Simulation summary

## dolomite-type BaSn(BO₃)₂
r²SCAN results
r2SCAN (∂p/∂T)_V at 300 K: 0.92 MPa/K
absolute value of the r²SCAN thermal pressure coefficient γ_V at 300 K: 0.92 MPa/K

## L21 Ru₂TiSi
r²SCAN results
r2SCAN (∂p/∂T)_V at 300 K: 5.11 MPa/K
abs(mean α_L) (r2SCAN, 300 K): 6.5 ×10⁻⁶ K⁻¹

## LaBN₂ (R3̄m, No. 166)
r²SCAN results
r2SCAN (∂p/∂T)_V at 300 K: 1.59 MPa/K
absolute value of the r²SCAN thermal pressure coefficient γ_V at 300 K: 1.59 MPa/K

## Mg₂C (Fm3̄m, No. 225)
r²SCAN results
r2SCAN (∂p/∂T)_V at 300 K: 3.95 MPa/K

## Na2CdSiSe4 (I-42m)
r2SCAN+rVV10 results
r2SCAN (∂p/∂T)_V at 300 K: 2.52 MPa/K
adiabatic temperature rise per unit pressure at 300 K from dispersion-corrected r2SCAN: 14.5 K/GPa